{"compound": "hexagonal Fe3Ni13", "space_group": "P-6m2, no. 187", "method": "r²SCAN", "density [g/cm³]": 8.99, "energy above competing phases [meV/atom]": 20, "cohesive energy [eV/atom]": 4.72, "states at Fermi level [per eV per atom]": 0.72}
{"compound": "orthorhombic CdBeTe2", "space_group": "Pmn21, no. 31", "system": "n-type conduction", "method": "HSE06 + SOC", "Seebeck coefficient at 300 K (doping 1e+18 per cm³) [μV/K]": -402, "Seebeck coefficient at 300 K (doping 1e+19 per cm³) [μV/K]": -212, "Seebeck coefficient at 300 K (doping 1e+20 per cm³) [μV/K]": -75, "Seebeck coefficient at 300 K (doping 1e+21 per cm³) [μV/K]": -43}
{"compound": "cubic Fr2KLaCl6", "space_group": "Fm-3m, no. 225", "method": "r2SCAN+rVV10", "band centre from the valence band top (filled shells, Cl 3p) [eV]": -0.68}
{"compound": "tetragonal Y5RuIr4", "space_group": "P4/mmm, no. 123", "system": "(110) surface plane, d_slab = 7.2 Å", "method": "PET-MAD-S 1.6 (machine-learned potential)", "surface energy [J/m2]": 1.69}
{"compound": "tetragonal Ca2MgAg2", "space_group": "P4/mbm, no. 127", "method": "r²SCAN", "resistivity times mean free path along worst axis [×10⁻¹⁶ Ω m²]": 15.6}
{"compound": "Hf2Si3Bi2", "space_group": "P21/m", "method": "r2SCAN+rVV10", "density [g/cm³]": 9.13, "energy above competing phases [meV/atom]": 272, "cohesive energy [eV/atom]": 4.94, "states at Fermi level [per eV per atom]": 0.42}
{"compound": "SrCaMg", "space_group": "Pnma", "method": "r²SCAN", "field gradient's asymmetry (Mg)": 0.98, "quadrupole coupling size (Mg) [MHz]": 0.538, "highest NQR line (Mg) [MHz]": 0.143}
{"compound": "monoclinic BaN2", "space_group": "C2/c, no. 15", "method": "HSE", "lowest optical phonon at the zone centre (negative if imaginary) [cm⁻¹]": 78.64}
{"compound": "triclinic Ag2AsPSe4", "space_group": "P1, no. 1", "method": "r2SCAN+rVV10", "electrons per atom (filled shells, Se 4p)": 4.4, "band centre from the valence band top (filled shells, Se 4p) [eV]": -2.94}
{"compound": "AgGaSeS", "space_group": "Cc", "system": "(010) surface, ending in S over Ga, from the bulk band edges", "method": "HSE", "surface ionization energy [eV]": 6.27}
{"compound": "tetragonal Sn2CoN2", "space_group": "I4/mmm, no. 139", "method": "HSE", "remark": "doubtful", "net moment [μB/atom]": 0.49}
{"compound": "Ta2Nb", "space_group": "I4/mmm", "method": "HSE", "density of states within about 0.2 eV of the Fermi level [states/eV per atom]": 1.093, "mean Fermi velocity [10⁵ m/s]": 6.009}